Computed values

Crystal  Space group  Functional  Volume of the conventional unit cell [Å³]  Number of formula units Z
Sc4HfZrSi2O14  Cm  SevenNet-l3i5 (machine-learned potential)  590.7  2